DFT results

formula  symmetry  theory  result
Mg₁₅BAsS₁₅  R3m  r2SCANh  unit cell volume (hexagonal axes, Z = 3) 2112 Å³
Ta₄NbW  P4/mmm  r2SCAN+SOC  unit cell volume 105.7 Å³; number of formula units Z 1
Ti₃Zn₂Ga  P4/mmm  HSE06 hybrid DFT  unit cell volume 92.51 Å³; number of atoms in the cell 6
Pd₂PtAu  P4/mmm  PBEsol+SOC  unit cell volume 60.84 Å³; number of atoms in the cell 4; volume per atom 15.21 Å³
Sn4GeC3  P-43m  DFT (PBEsol)  conventional cell volume (8 atoms) 149.6 Å³
Hf2Pd3Zn  P4mm  r2SCAN meta-GGA  unit cell volume 100.6 Å³; number of atoms in the cell 6
Ta₂MoOs  Fm-3m  PET-OMat-S (machine-learned potential)  volume of the unit cell (Z = 4) 263.2 Å³
orthorhombic UB₂C  -  PET-MAD-S 1.6 (machine-learned potential)  unit-cell volume 86.41 Å³; number of atoms in the cell 8
TiTaAl₂  Pmmm  DFT (PBEsol)  volume of the conventional unit cell (4 atoms) 64.12 Å³; volume per atom 16.03 Å³
HoTaO₃  Ima2  r2SCAN meta-GGA  cell volume (Z = 8) 498.0 Å³
Na₇P₅O₁₆  P1  r2SCAN+rVV10  volume of the conventional unit cell 383.9 Å³; number of formula units Z 1; volume per atom 13.71 Å³
RhAg₄  I4/m  BLYP  unit cell volume (Z = 2) 183.0 Å³; volume per atom 18.30 Å³